{"compound": "Cr1−xMox (x = 0.25)", "space_group": "Im-3m", "system": "random mixed crystal", "method": "r²SCAN", "mean magnitude of ms(Cr) inside atomic spheres [μB]": 2.36, "mean magnitude of ms(Mo) inside atomic spheres [μB]": 0.88}
{"compound": "TiMn2Pd8", "space_group": "C2/m", "method": "r²SCAN", "ρλ product along the least favorable axis [×10⁻¹⁶ Ω m²]": 33.7}